compound; space group; case; functional; result
monoclinic SiP2O7; P21/c; -; DFT (r2SCAN); "elastic tensor component C11 173 GPa; elastic tensor component C12 38.5 GPa; elastic tensor component C13 -21.8 GPa; elastic tensor component C22 137 GPa; elastic tensor component C23 36.3 GPa; elastic tensor component C33 202 GPa"
orthorhombic ClSSc; Pmmn; 2D sheet, 2 layers; GW (G0W0@r2SCAN); calculated lowest direct bandgap 4.208 eV